DFT results

When Ba₄LuO₁₀Y₃ (Cm) is calculated with MACE-MPA-0 (machine-learned potential), the conventional cell volume is 684.4 Å³ and the number of formula units Z is 2.
We ran r2SCAN on Ti8Al3 (C2/m) and found that its volume of the conventional unit cell is 368.3 Å³ and its number of formula units Z is 2.
When Co₂VZn (P4/mmm) is calculated with r2SCAN, the volume of the unit cell is 47.20 Å³, the number of formula units Z is 1 and the volume per atom is 11.80 Å³.
We ran r2SCAN on NdSbTe₃Y (Pmm2) and found that its unit cell volume (Z = 1) is 178.1 Å³ and its volume per atom is 29.69 Å³.
We ran PBE on tetragonal perovskite barium metatitanate and found that its volume of the conventional unit cell (Z = 1) is 66.61 Å³ and its volume per atom is 13.32 Å³.
We ran r2SCAN on HgCdIn6Ge6Sb2O28 (C2/m) and found that its cell volume is 968.0 Å³ and its number of formula units Z is 2.
When Ca₂Fe₂MnO₈ (C2) is calculated with r2SCAN+U, the volume of the unit cell is 305.0 Å³ and the number of atoms in the cell is 26.
We ran r2SCAN on OSrZn (Pbcm) and found that its unit cell volume is 1190 Å³ and its number of atoms in the cell is 72.
When Cu₂SnS₃ (dicopper tin trisulfide) (Imm2) is calculated with r2SCAN, the unit cell volume (12 atoms) is 239.8 Å³.
When Ba₂Ir₉Os₃P₄ (I4mm) is calculated with r2SCAN, the unit-cell volume is 621.4 Å³ and the number of formula units Z is 2.
When CPtZr₃ (Cmcm) is calculated with r2SCAN, the conventional cell volume (20 atoms) is 354.0 Å³ and the volume per atom is 17.70 Å³.
We ran PBE on Na2PbSnO4 (P-6m2) and found that its volume of the unit cell (8 atoms) is 132.6 Å³.
When Ba₃F₄Li₂Te₂ (I4/mmm) is calculated with HSEsol, the volume of the unit cell (22 atoms) is 496.5 Å³ and the volume per atom is 22.57 Å³.
When GaIn₅N₆ (P3m1) is calculated with PBEsol, the unit cell volume (Z = 1) is 177.8 Å³ and the volume per atom is 14.81 Å³.
We ran LDA on Hg5S4Se (Immm) and found that its unit cell volume is 407.0 Å³ and its number of formula units Z is 2.
When Ag₅Ni (Cmmm) is calculated with EAM (force field), the cell volume is 195.3 Å³, the number of formula units Z is 2 and the volume per atom is 16.27 Å³.
When CeGeRbS₄ (P2₁/m) is calculated with r2SCAN+rVV10, the volume of the unit cell (Z = 2) is 373.9 Å³.
We ran r2SCAN on Al₈GaRh₂ (C2/m) and found that its volume of the unit cell is 339.0 Å³ and its number of formula units Z is 2.
When CdZnSe2 (Amm2) is calculated with AM05, the unit cell volume is 178.7 Å³ and the number of formula units Z is 2.
We ran MACE-MPA-0 (machine-learned potential) on AgAu₃ (Pmm2) and found that its unit cell volume is 72.13 Å³ and its number of atoms in the cell is 4.
When Ba₃LaLuS₆ (R-3c) is calculated with r2SCAN+rVV10, the unit cell volume (hexagonal axes, Z = 6) is 1839 Å³ and the volume per atom is 27.87 Å³.
When CoNi2Zn3 (P4/mmm) is calculated with PBEsol, the unit cell volume is 68.31 Å³ and the number of formula units Z is 1.
We ran HISS+SOC on AuLuSi (P6₃mc) and found that its volume of the unit cell is 113.9 Å³ and its number of atoms in the cell is 6.
We ran r2SCAN on CaCoMgS₄Sn (I-4m2) and found that its unit cell volume is 314.2 Å³ and its number of atoms in the cell is 16.